MgCd3S4 [P-43m], Cd on S's site by r2SCAN+rVV10 with HSE06 band edges (remark: further charges may be stable) → transition level above valence band (+2/0) 1.87 eV, transition level below conduction band (+2/0) 0.82 eV
Be1 S4 Zn3 [No. 121] by B3LYP (remark: without LO-TO splitting) → highest zone-center phonon 488 cm-1
I1 O2 Ta1 [No. 63] by r2SCAN+rVV10 → layer electron affinity 4.83 eV, layer thickness between outermost nuclei 7.32 Å, layer strain when freed 0.0 %, layer spacing in the crystal 10.50 Å, shortest contact between layers 4.17 Å
F2 Fr1 K1 [No. 166] by GGA-PBEsol → bulk modulus 27 GPa
YCmO<sub>4</sub> [No. 166] by r²SCAN → interband ε2 (0.5 eV) 9.7, interband ε2 (0.75 eV) 8.3, interband ε2 (1 eV) 8.1, interband ε2 (1.25 eV) 6.5, interband ε2 (1.5 eV) 5.7, interband ε2 (2 eV) 6.8
bcc argon by r2SCAN+D3(BJ) (remark: doubtful: two programs disagree under rVV10) → volume 38.1 Å³/atom
RaMoN3 [C2/m] by r²SCAN → distance to the next valence band 0.43 eV
TiNbCr [Imma] by r²SCAN → elastic constant (C11) 181 GPa, elastic constant (C12) 85.1 GPa, elastic constant (C13) 71.5 GPa, elastic constant (C22) 214 GPa, elastic constant (C23) 107 GPa, elastic constant (C33) 159 GPa